| crystal | symmetry | functional | remark | total spin moment [μB/formula unit] |
|---|---|---|---|---|
| Co2Pt3PdNi2 | Pmm2 | revTPSS | another spin order may be lower | 7.04 |
| VFeP<sub>2</sub>S<sub>6</sub> | C2, monoclinic | rVV10 | another spin order may be lower | 1.0 |
| AuSnAs | C2 | r2SCAN meta-GGA | - | 0.00 |
| MgRu<sub>6</sub>Ga<sub>5</sub> | Immm, orthorhombic | r2SCAN meta-GGA | - | 2.37 |
| CsNaMnTe<sub>2</sub> | I-4m2, tetragonal | DFT (PBEsol) | another spin order may be lower | 5.0 |
| MnTa<sub>2</sub>O<sub>6</sub> (manganese tantalate) | C2/m, monoclinic | DFT (PBEsol) | other calculations of this phase find no net moment | 5.00 |
| ZrMn<sub>6</sub>GaSi<sub>5</sub> | P-6m2, hexagonal | HSE06 hybrid DFT | other calculations of this phase find no net moment | 21.46 |
| Sr<sub>3</sub>SnSe<sub>4</sub> | Cmc2<sub>1</sub>, orthorhombic | r2SCAN+rVV10 | - | 0.00 |
| orthorhombic Tl₂CoAlF₇ | Imma | PBE+U | - | 0.00 |
| Cs<sub>2</sub>ZrO<sub>3</sub> (cesium zirconate) | Cmcm, orthorhombic | r2SCAN meta-GGA | - | 0.00 |
| Hg<sub>2</sub>CdS<sub>3</sub> | C2, monoclinic | r2SCAN meta-GGA | - | 0.00 |
| LiInPo<sub>2</sub> | P-4m2, tetragonal | r2SCAN+rVV10 | - | 0.00 |
| CePt | Cmcm, orthorhombic | r2SCAN+D4 | - | 1.1 |
| TiTaVB<sub>6</sub> | P-6m2, hexagonal | r2SCAN meta-GGA | - | 0.00 |
| BaSn<sub>2</sub>Sb<sub>2</sub> | R-3m, rhombohedral | r2SCAN+rVV10 | - | 0.00 |
| Sr<sub>3</sub>MoTe<sub>5</sub> | P-62m, hexagonal | r2SCAN meta-GGA | - | 0.00 |
| AgPuH<sub>2</sub>Br<sub>8</sub> | P-1, triclinic | r2SCAN+rVV10 | - | 3.0 |
| CrNbN<sub>2</sub> | P4/mmm, tetragonal | DFT (PBE) | another spin order may be lower | 2.26 |
| Cs<sub>2</sub>O<sub>2</sub> (cesium peroxide) | Immm, orthorhombic | HSE06 hybrid DFT | - | 0.00 |
| dolomite-type barium titanium borate | - | r2SCAN meta-GGA | - | 0.00 |
| Ni<sub>15</sub>ZnSi<sub>24</sub> | P3m1, trigonal | r2SCAN meta-GGA | - | 0.00 |
| C<sub>6</sub>H<sub>24</sub>Ba<sub>2</sub>N<sub>2</sub>NiO<sub>24</sub> | P-1, triclinic | r2SCAN+U+rVV10 | - | 2.00 |
| MnMo<sub>7</sub> | P4/mmm, tetragonal | rVV10 | another spin order may be lower | 1.52 |
| Li<sub>4</sub>Ni<sub>5</sub>Co<sub>3</sub>O<sub>16</sub> | Cm, monoclinic | r2SCAN+U | - | 1.00 |